First-principles data

crystal & symmetry & functional & result \\
\hline
PbSn$_3$O$_4$ (lead tin oxide) & Amm2, orthorhombic & PBE+D3(BJ) & unit cell volume (16 atoms) 289.8 Å³; volume per atom 18.11 Å³ \\
BiSbTe$_3$ & Cc, monoclinic & DFT-PBE & unit cell volume 714.5 Å³; number of atoms in the cell 20; volume per atom 35.72 Å³ \\
CdZnS$_2$ (cadmium zinc sulfide) & R3m, rhombohedral & Stillinger-Weber (force field) & unit cell volume (hexagonal axes) 265.9 Å³; number of formula units Z 3; volume per atom 22.16 Å³ \\
Li3CuO3 & P42/mnm & r2SCAN+rVV10 & unit cell volume 264.3 Å³; number of formula units Z 4; volume per atom 9.440 Å³ \\
Ba$_2$P$_2$S$_5$ & Pca2$_1$, orthorhombic & r2SCAN+rVV10 & unit cell volume (72 atoms) 1857 Å³ \\
SiO$_2$ (silica) & I$\bar{4}$2d, tetragonal & DFT-r2SCAN & unit cell volume (Z = 4) 178.6 Å³; volume per atom 14.88 Å³ \\
Mg$_2$La$_2$Sb$_2$N & I4/mmm, tetragonal & DFT-HSE06 & unit cell volume 334.9 Å³; number of formula units Z 2; volume per atom 23.92 Å³ \\
Ba5Ta4O15 & P-3m1 & optB88-vdW & unit cell volume (24 atoms) 347.8 Å³ \\
Te$_8$IBr & P1, triclinic & rev-vdW-DF2 & unit cell volume 343.4 Å³; number of atoms in the cell 10 \\
intermetallic YPd$_5$Al$_2$ & I4/mmm, tetragonal & DFT-r2SCAN & unit cell volume (Z = 2) 251.8 Å³ \\
Mg5Hf3 & P4/mmm & DFT-r2SCAN & unit cell volume (Z = 1) 177.0 Å³ \\
BaRhSb$_2$ (barium rhodium antimonide) & Cmcm, orthorhombic & DFT-r2SCAN & unit cell volume 439.0 Å³; number of formula units Z 4 \\
CeHg2 & P6/mmm & DFT-r2SCAN & unit cell volume (Z = 1) 75.00 Å³; volume per atom 25.00 Å³ \\
CuReO4 & Fd-3m & PBEsol+U & unit cell volume 652.0 Å³; number of formula units Z 8; volume per atom 13.58 Å³ \\
GaBNAs & P$\bar{6}$m2, hexagonal & PBE+D4 & unit cell volume 62.07 Å³; number of atoms in the cell 4 \\
Ta2MoCN2 & Pm, #6 & PET-OMat-S (machine-learned potential) & unit cell volume (Z = 1) 64.78 Å³ \\
Cd$_5$SSe$_4$ & R3m, rhombohedral & rSCAN & unit cell volume (hexagonal axes) 845.6 Å³; number of formula units Z 3; volume per atom 28.19 Å³ \\
Rb2PdBr2ClI & Amm2 & DFT-r2SCAN & unit cell volume 535.2 Å³; number of atoms in the cell 14; volume per atom 38.23 Å³ \\
AuNi$_2$InSb (gold nickel indium antimonide) & P3m1, trigonal & DFT-HSE06 & unit cell volume 84.33 Å³; number of atoms in the cell 5; volume per atom 16.87 Å³ \\
Sn$_4$Se$_5$S$_3$ & Cm, monoclinic & MACE-MPA-0+D3(BJ) (machine-learned potential) & unit cell volume 583.3 Å³; number of formula units Z 2 \\
Tl$_2$VBr$_6$ (thallium vanadium bromide) & C2/m, monoclinic & r2SCAN+U+rVV10 & unit cell volume (Z = 4) 1051 Å³ \\
NiAl$_2$S$_4$ (nickel aluminum sulfide) & P4$_1$22, tetragonal & DFT-r2SCAN & unit cell volume (Z = 4) 488.6 Å³; volume per atom 17.45 Å³ \\
CaBeSbH & P3m1 & PBEsol+D3(BJ) & unit cell volume (4 atoms) 63.65 Å³ \\
Cu$_2$AlGaS$_4$ (copper aluminum gallium sulfide) & I$\bar{4}$, tetragonal & DFT-HSE06 & unit cell volume 301.0 Å³; number of atoms in the cell 16 \\